Simulation summary

Q: What does r2SCAN+rVV10 with HSE06 band edges give for a Zn-on-Ag antisite in tetragonal AgZn2InTe4 (I-42m, tetragonal) (under the most favorable growth conditions for the defect)?
A: The defect formation energy at mid-gap is 0.33 eV.

Q: What does r2SCAN with HSE06 band edges give for Cl incorporated on the O sublattice in monoclinic Pb4O(BO3)(PO4) (P21/c, monoclinic) (4e site, x = 0.21, y = 0.72, z = 0.16, in the growth limit that most favours the defect) (remark: further charges may be stable)?
A: The defect formation energy at mid-gap is 1.21 eV.

Task: estimate the r2SCAN with HSE06 band edges result for N on O's site in Mg3ZnO4 (Pm-3m) (site 3d at 0.5 0 0, in the growth that favours it most).
Answer: defect formation energy at mid-gap 2.55 eV

Task: estimate the r2SCAN with HSE06 band edges result for La incorporated on the Ca sublattice in orthorhombic Ca3SiO (Pnma, orthorhombic) (Wyckoff position 4c at (-0.0, 0.25, 0.04), growth conditions giving the defect its lowest formation energy) (remark: further charges may be stable).
Answer: defect formation energy at mid-gap 0.44 eV

Q: What does r2SCAN with HSE06 band edges give for Dy on Sr's site in Ba2SrWO6 (C2/m) (in the growth that favours it most) (remark: further charges may be stable)?
A: The defect formation energy at mid-gap is -1.87 eV.

Task: estimate the r2SCAN with HSE06 band edges result for Ag vacancy in AgCd2GaS4 (Pmn21) (in the growth that favours it most) (remark: further charges may be stable).
Answer: defect formation energy at mid-gap 0.48 eV

Q: What does r2SCAN with HSE06 band edges give for a vacancy on the Sn sublattice in triclinic Cu2ZnSnSe3S (P1, triclinic) (under the most favorable growth conditions for the defect) (remark: further charges may be stable)?
A: The defect formation energy at mid-gap is 3.19 eV.

Task: estimate the r2SCAN with HSE06 band edges result for Zr on Sc's site in KSc2F7 (Cmmm) (in the growth that favours it most).
Answer: defect formation energy at mid-gap -2.29 eV